Computed values

When MgZn3S2Se2 (C2) is calculated with r2SCAN, the calculated density is 4.194 g cm⁻³, the nearest-neighbor distance averaged over all atoms is 2.384 Å, the lattice parameter along the a axis is 12.47 Å, the b-axis lattice constant is 5.597 Å, the unit cell dimension c is 5.602 Å and the β (conventional cell) is 116.4 deg. We ran r2SCAN+rVV10 on AgCd$_{2}$AlTe$_{4}$ (I$\bar{4}$2m, #121) and found that its calculated density is 5.58 g cm⁻³, its E$_{hull}$ (compound itself excluded from the hull) is 1 meV atom⁻¹ and its E$_{coh}$ per atom is 2.91 eV atom⁻¹. We ran r2SCAN+rVV10 on titanium niobium tantalum oxide glass (Nb/(Ti+Nb+Ta) = 0.27, Ta/(Ti+Nb+Ta) = 0.06) (remark: a learned potential made the glass) and found that its mass density (ρ) is 4.36 g cm⁻³. When Sc$_{9}$Ni$_{5}$Ge$_{8}$ (Immm, #71) is calculated with r2SCAN, the calculated density is 5.72 g cm⁻³. We ran r2SCAN+rVV10 on amorphous Al64Sr22Hf7Si7 oxide (remark: a learned potential made the glass) and found that its mass density (ρ) is 3.86 g cm⁻³. When copper cobaltite (CuCo$_{2}$O$_{4}$) (I4$_{1}$/amd, #141) is calculated with r2SCAN+U, the calculated density is 6.34 g cm⁻³. We ran r2SCAN on L10 MnIr (P4/mmm, #123) and found that its calculated density is 15.14 g cm⁻³, its E$_{hull}$ (compound itself excluded from the hull) is -132 meV atom⁻¹, its E$_{coh}$ per atom is 5.65 eV atom⁻¹ and its DOS at the Fermi level is 0.47 per eV per atom. When Zr2Ru (I4/mmm) is calculated with r2SCAN, the calculated density is 8.230 g cm⁻³, the nearest-neighbor distance averaged over all atoms is 2.826 Å, the lattice parameter along the a axis is 3.289 Å, the unit cell dimension c is 10.57 Å and the average Zr-site bond length (14 nearest neighbors) is 3.130 Å. When lanthanum zirconium oxide glass (Zr/(La+Zr) = 0.42) is calculated with r2SCAN+rVV10 (remark: a learned potential made the glass), the mass density (ρ) is 5.92 g cm⁻³. When Sr2AgInP2H2 (P21/m) is calculated with r2SCAN, the calculated density is 4.84 g cm⁻³ and the E$_{coh}$ per atom is 3.18 eV atom⁻¹. We ran r2SCAN on Ti3Mn4AlH (Pmmm) and found that its calculated density is 5.39 g cm⁻³, its E$_{coh}$ per atom is 3.88 eV atom⁻¹ and its DOS at the Fermi level is 0.73 per eV per atom. We ran r2SCAN on SrSi$_{7}$P$_{10}$ (P1, #1) and found that its calculated density is 2.69 g cm⁻³, its E$_{hull}$ (compound itself excluded from the hull) is -5 meV atom⁻¹ and its E$_{coh}$ per atom is 4.14 eV atom⁻¹. When Ge–Te–Se glass (35 at.% Ge, 44 at.% Te and 21 at.% Se) is calculated with r2SCAN+rVV10 (remark: a learned potential made the glass), the mass density (ρ) is 5.066 g cm⁻³, the elastic modulus is 21.5 GPa, the average coordination number is 2.73, the average distance between bonded atoms is 2.574 Å and the ΔE$_{form}$ is -0.0283 eV atom⁻¹. When Zr$_{5}$Ge$_{3}$ (P6$_{3}$/mcm, #193) is calculated with r2SCAN+rVV10, the calculated density is 7.10 g cm⁻³, the E$_{hull}$ (compound itself excluded from the hull) is -11 meV atom⁻¹, the E$_{coh}$ per atom is 6.16 eV atom⁻¹ and the DOS at the Fermi level is 0.41 per eV per atom. When it is measured, the density is 7.29 g/cm³ (Mn5Si3 type, x-ray density). When CuIn$_{2}$PSe$_{2}$ (I$\bar{4}$m2, #119) is calculated with r2SCAN+rVV10, the calculated density is 5.41 g cm⁻³, the E$_{hull}$ (compound itself excluded from the hull) is 12 meV atom⁻¹ and the E$_{coh}$ per atom is 3.53 eV atom⁻¹. When chromium monoxide (CrO) (P4$_{2}$/mmc, #131) is calculated with r2SCAN, the calculated density is 4.90 g cm⁻³ and the E$_{coh}$ per atom is 5.11 eV atom⁻¹. When Na$_{4}$Zr$_{4}$In$_{3}$N$_{2}$ (P3m1, #156) is calculated with r2SCAN+rVV10, the calculated density is 4.84 g cm⁻³, the E$_{hull}$ (compound itself excluded from the hull) is 72 meV atom⁻¹, the E$_{coh}$ per atom is 4.28 eV atom⁻¹ and the DOS at the Fermi level is 0.45 per eV per atom. When wurtz-stannite Cu$_{2}$MgSiSe$_{4}$ is calculated with r2SCAN, the calculated density is 4.69 g cm⁻³, the E$_{hull}$ (compound itself excluded from the hull) is 13 meV atom⁻¹ and the E$_{coh}$ per atom is 3.68 eV atom⁻¹. In the lab, it shows a density of 4.676 g/cm³ (orthorhombic, single crystal, calculated from X-ray cell). When Ca$_{2}$CN$_{2}$F$_{2}$ (P$\bar{3}$m1, #164) is calculated with r2SCAN, the calculated density is 2.641 g cm⁻³, the nearest-neighbor distance averaged over all atoms is 1.859 Å, the lattice parameter along the a axis is 3.759 Å, the unit cell dimension c is 8.127 Å and the average Ca-site bond length (7 nearest neighbors) is 2.406 Å. When sodium hexafluoroarsenate(V) (NaAsF$_{6}$) (Fm$\bar{3}$m, #225) is calculated with r2SCAN+rVV10, the calculated density is 2.80 g cm⁻³, the E$_{hull}$ (compound itself excluded from the hull) is 22 meV atom⁻¹ and the E$_{coh}$ per atom is 3.78 eV atom⁻¹. When Cu$_{3}$AgZn$_{2}$Sn$_{2}$S$_{8}$ (P1, #1) is calculated with r2SCAN, the calculated density is 4.636 g cm⁻³, the nearest-neighbor distance averaged over all atoms is 2.314 Å, the lattice parameter along the a axis is 6.400 Å, the b-axis lattice constant is 6.718 Å, the unit cell dimension c is 7.691 Å and the average distance from Cu to its 4 nearest neighbors is 2.305 Å. We ran r2SCAN on Mg3VRh4 (P4/mmm) and found that its calculated density is 7.71 g cm⁻³. When Fe–Co–Ta–Mo glass (57 at.% Fe, 21 at.% Co, 12 at.% Ta and 10 at.% Mo) is calculated with r2SCAN (remark: a learned potential made the glass), the mass density (ρ) is 9.76 g cm⁻³. When ferrous oxide (FeO) (P2$_{1}$/c, #14) is calculated with r2SCAN, the calculated density is 5.37 g cm⁻³, the E$_{hull}$ (compound itself excluded from the hull) is 187 meV atom⁻¹ and the E$_{coh}$ per atom is 5.00 eV atom⁻¹. Experiment gives FeO (Fm-3m) a density of 5.74 g/cm³ and a cohesive energy of 4.84 eV per atom.